According to PBEsol+DMFT at 600 K with a fixed double counting, paramagnetic, Fe4CoGa (P3m1) (double counting: fixed, bands: pbesol, kelvin: 600) has a paramagnet's gap by DMFT of 0.0 eV, a paramagnet's largest lasting local moment along one axis by DMFT of 2.20 μB and a largest instantaneous local moment along one axis by DMFT of 2.55 μB.
At the r²SCAN+DMFT at 600 K with a fixed double counting, paramagnetic level, intermetallic Ti$_2$ReIr (Cmcm) shows a paramagnet's gap by DMFT of 0.0 eV, a mass enhancement by DMFT of 1.05, an electronic heat capacity coefficient γ by DMFT, per formula unit of 1.6 mJ/(mol K²), a largest instantaneous local moment along one axis by DMFT of 1.54 μB and a paramagnet's largest lasting local moment along one axis by DMFT of 0.05 μB.